Computed values

VCrO₂Cl₂ in Pmm2, atomically thin sheet, 2L | LDA+U | cleavage energy 0.19 J/m2
SnGeSe₄ in C2/m, atomically thin sheet, 1L | PBE+D3(BJ) | cleavage energy 0.38 J/m2
InGaSSe in R3m, sheet, 1 layer | PBE+D3 | cleavage energy 0.29 J/m2
In₂Ga₂Se₃Te in Pm, atomically thin sheet, 1L | PBE+D3(BJ) | cleavage energy 0.30 J/m2